formula & symmetry & theory & calculated layer band gap [eV] \\
\hline
I$_{7}$TeY$_{3}$ & P3m1 & HSE06 & 3.27 \\
UZr2S6 & P-31m & HSE06 & 1.77 \\
As & Cmce & HSE06 & 1.41 \\
C$_{32}$H$_{28}$Co$_{3}$N$_{6}$O$_{10}$ & P$\bar{1}$ & HSE06 & 2.91 \\